Computed values

At the r2SCAN level, CuS (P3̄m1, #164) shows a unit cell volume of 134.5 Å³ and a number of atoms in the cell of 8.
At the PET-OMat-S (machine-learned potential) level, Al₃AuLa₃Si₂ (P6̄2m, #189) shows a unit cell volume (Z = 1) of 204.2 Å³.
At the LAK level, AlP (C2/m, #12) shows a unit cell volume of 171.6 Å³ and a number of formula units Z of 4.
At the r2SCAN level, Nb₂HfSi₂ (P4/mbm, #127) shows a unit cell volume of 164.0 Å³ and a number of formula units Z of 2.
According to AM05, TiCdK₂O₄ (I4̄, #82) has a unit cell volume of 283.6 Å³, a number of formula units Z of 2 and a volume per atom of 17.72 Å³.
At the PBEsol level, NbZrCN (P3m1, #156) shows a unit cell volume of 45.56 Å³ and a number of atoms in the cell of 4.
At the r2SCAN level, Ti₃ON (R3c, #161) shows a unit cell volume (hexagonal axes, Z = 6) of 333.3 Å³ and a volume per atom of 11.11 Å³.
At the SevenNet-0 (machine-learned potential) level, CrAg5 (C2/m) shows a unit cell volume of 214.5 Å³ and a number of formula units Z of 2.
According to r2SCAN, In₄AgNi (P4/mmm, #123) has a unit cell volume (6 atoms) of 129.6 Å³.
At the AM05 level, rock-salt ZrN (Fm-3m) shows a unit cell volume of 94.59 Å³ and a number of formula units Z of 4.
At the r2SCAN+rVV10 level, Tl₂RbF₃ (Pmc2₁, #26) shows a unit cell volume (Z = 2) of 249.8 Å³.
According to PET-OMat-S (machine-learned potential), ZnCuS₂ (C2/m, #12) has a unit cell volume (8 atoms) of 136.5 Å³ and a volume per atom of 17.07 Å³.